Computed values

Q: What does PBE give for the OV⁰ defect in cubic SiC with C on three side sites at a strain of (−1.2%, −1.2%, −1.2%)?
A: The zero-phonon line (ZPL) is 1.242 eV and the Huang-Rhys factor S is 0.772.